Computed values

Li2CoSnO4 (space group P2/m)
functional: HISS
unit cell volume: 78.11 Å³
number of formula units Z: 1
volume per atom: 9.764 Å³

SrAgAu (space group Pnma)
functional: r2SCAN
unit cell volume: 298.7 Å³
number of atoms in the cell: 12
volume per atom: 24.89 Å³

MgZnO2 (space group R-3m)
functional: PET-MAD-S 1.6 (machine-learned potential)
conventional cell volume (hexagonal axes): 114.4 Å³
number of formula units Z: 3

TlVBr2F (space group P4/mmm)
functional: r2SCAN+U+rVV10
unit-cell volume: 116.9 Å³
number of atoms in the cell: 5
volume per atom: 23.38 Å³